r²SCAN+rVV10 gives ordered In$_{0.5}$Ga$_{1.5}$Se$_{3}$ [Pc, No. 7] an E$_{f}$ of -0.68 eV atom⁻¹. DFT (r2SCAN) predicts that Hf$_{4}$TiN$_{4}$ [I4/m, No. 87] has a 5d orbital population per Hf atom (occupied states) of 2.5, a centroid of the occupied Hf 5d PDOS (E$_{F}$ = 0) of -3.92 eV, a 3d orbital population per Ti atom (occupied states) of 2.7, a centroid of the occupied Ti 3d PDOS (E$_{F}$ = 0) of -2.10 eV, a 2p orbital population per N atom (occupied states) of 4.1 and a centroid of the occupied N 2p PDOS (E$_{F}$ = 0) of -5.65 eV. r²SCAN+rVV10 predicts that BaUNpS$_{6}$ [P-31c, No. 163] has an average Bader volume per Ba atom of 28.6 Å³, an average Bader volume per U atom of 17.4 Å³, an average Bader volume per Np atom of 19.2 Å³ and an average Bader volume per S atom of 33.0 Å³. MACE-MPA-0 (machine-learned potential) predicts that Au3In [Pmmn] (+0.75% biaxial strain in the (001) plane) (remark: without LO-TO splitting) has an ω$_{max}$(Γ) of 123 1/cm. hybrid DFT (HSE06) predicts that Cu$_{2}$Al$_{2}$SeS$_{3}$ [C2, No. 5] (temperature: 300) has a phonon thermal conductivity in the direction of highest conductivity at 300 K from HSE06 Boltzmann transport calculations of 5.81 W/m·K, an isotopically pure mean κ$_{L}$ at 300 K (HSE06, BTE) of 5.59 W/m·K, a relative weight of the four-phonon channel in the scattering of phonons that carry heat, from HSE06-based Boltzmann transport at 300 K of 13.2 %, a phonon mean free path at 50% cumulative lattice thermal conductivity at 300 K (BTE, HSE06) of 193.6 nm, a lattice thermal conductivity along the a axis at 300 K from the Boltzmann transport equation with HSE06 of 5.79 W/m·K and a lattice contribution to the thermal conductivity along b at 300 K (Boltzmann transport, HSE06 hybrid functional) of 5.26 W/m·K. r²SCAN+rVV10 predicts that Ba$_{3}$As$_{2}$P [P-62m, No. 189] has a compression modulus of 39 GPa. r²SCAN+rVV10 gives cubic CdSe(110) on top of CuGaS$_{2}$(110) a separation work of 0.435 J m-2, a d$_{min}$ (film–substrate) of 2.52 Å and an interface dipole of -0.356 eV. DFT (r2SCAN) gives Y$_{3}$Ru$_{3}$InGa$_{8}$ [Pm-3m, No. 221] a DOS at E$_{F}$ of 0.34 per eV per atom. HSEsol predicts that chalcopyrite ZnGeP$_{2}$ [I-42d, No. 122] (remark: the highest polar mode's) has a zone-center TO phonon frequency of 411 1/cm. r²SCAN with HSE06 band edges gives the Hf$_{2}$Si/Si(001) interface, with Ba segregated at the interface (remark: this method failed its lab check) a Schottky barrier height for electrons of 0.37 eV and a Schottky barrier height for holes of 0.75 eV. DFT (r2SCAN) gives In4GaP4Sb [Imm2] a calculated minimum direct energy gap of 0.445 eV. DFT (r2SCAN) gives NaBa$_{3}$NbO$_{6}$ [R-3c, No. 167] a B/G ratio of 2.14, a longitudinal sound velocity v$_{L}$ of 5.14 km/s, a shear wave velocity of 2.76 km/s, a Debye velocity of 3.08 km/s, a Debye temp. of 359 K and a minimum lattice thermal conductivity κ$_{min}$ of 0.91 W/m·K.